[a model fitted to full electron-phonon transport (PBEsol, on bands fitted to HSE06's)] cubic La1 Na3 O3 (Pm-3m): maximum n-type power factor (direction-averaged, from a model fitted to full matrix elements) = 2.5 μW/(cm K²)
[HSE06] orthorhombic Al1 In4 Mg2 Sn4 Zn1 (I222) (remark: doubtful: it includes the strain energy of another functional's geometry): mixing enthalpy with respect to Ibam MgIn2ZnSn2 and Ibam MgIn2AlSn2 = 1.194 meV per atom
[r2SCAN+rVV10] monoclinic Cr1 Se6 Ti2 (C2/m): 46 component of the elastic stiffness tensor in Voigt notation = 15.3 GPa
[HSE06] cubanite (CuFe2S3) (Pnma): E_f = -0.7 eV atom⁻¹